First-principles data

Formula & Space group & Theory & Result \\
\hline
rhombohedral Ac3Ir7B2 & R-3m & r²SCAN & density 16.29 g/cm³; energy above competing phases 21 meV/atom; cohesive energy 6.70 eV/atom; states at Fermi level 0.75 per eV per atom \\
rhombohedral MnBr & R-3m & r2SCAN+U+rVV10 & net moment 0.00 μB per atom \\
rhombohedral Ba3Ir(CN)3 & R-3c & r²SCAN & density 5.22 g/cm³; energy above competing phases 100 meV/atom; cohesive energy 5.73 eV/atom \\
K3NaGe4 & Cmcm & r²SCAN & energy of formation -0.25 eV per atom \\